[DFT-r2SCAN] KSrNb₂O₆ (Cmmm, no. 65): lattice constant a = 8.033 Å, lattice constant b = 8.037 Å, lattice constant c = 4.012 Å
[PBEsol+DMFT] B2 WMo, substitutional tantalum on the tungsten site (TaW), 1 in 16: largest lasting moment of a d shell in the paramagnet = 0.014 μB, largest instantaneous moment of a d shell = 1.715 μB
[r2SCAN+rVV10] KBiCl₆ (P1, no. 1): energy of formation = -1.19 eV per atom
[mBEEF] Np₂Te₅ (P4₂/nmc, no. 137), +1.5% uniaxial strain along [110] (remark: doubtful: the k-mesh, or the interpolation on it, may be too coarse): largest spin moment on one atom = 3.638 μB